rev-vdW-DF2 predicts that ZrGeO4 [I41/a] has a cell volume (24 atoms) of 254.2 Å³. r²SCAN predicts that TaFeNi2 [No. 139] has a cell volume of 98.97 Å³ and a number of formula units Z of 2. HSE06 predicts that NiGe [No. 221] has a cell volume of 25.12 Å³ and a number of atoms in the cell of 2. r2SCAN+rVV10 predicts that PbGeO3 [No. 148] has a cell volume (hexagonal axes) of 450.3 Å³, a number of formula units Z of 6 and a volume per atom of 15.01 Å³. SevenNet-0 (machine-learned potential) predicts that hexagonal Gd2O3 [No. 164] has a cell volume of 72.32 Å³ and a number of formula units Z of 1. PBEsol predicts that MgLaCu2Sb2 [No. 164] has a cell volume of 125.7 Å³, a number of formula units Z of 1 and a volume per atom of 20.95 Å³. PET-OMat-S (machine-learned potential) gives Cs2MgFeH6 [P-3m1] a cell volume (Z = 1) of 170.4 Å³. PBEsol gives RbLi5H4At2 [C222] a cell volume of 423.6 Å³ and a number of formula units Z of 2. r²SCAN predicts that Li2ZnSnS4 [Pc] has a cell volume of 342.9 Å³, a number of formula units Z of 2 and a volume per atom of 21.43 Å³. LDA predicts that Zr3In [P63/mmc] has a cell volume (Z = 2) of 168.4 Å³. HSE06 predicts that ThZrTiO6 [No. 8] has a cell volume (18 atoms) of 246.9 Å³. r2SCAN+rVV10 gives BaAc2GeSe2 [No. 51] a cell volume (24 atoms) of 822.0 Å³ and a volume per atom of 34.25 Å³. PBEsol predicts that LaCuSnS3 [P21/m] has a cell volume of 273.3 Å³ and a number of atoms in the cell of 12. HSE06 predicts that ordered Mg0.25Zn0.75Te [No. 121] has a cell volume (16 atoms) of 482.6 Å³. SevenNet-l3i5 (machine-learned potential) gives Nb2FeCo2 [No. 71] a cell volume (Z = 2) of 139.4 Å³. PBEsol gives Al4HfTiO10 [Amm2] a cell volume of 338.8 Å³, a number of formula units Z of 2 and a volume per atom of 10.59 Å³.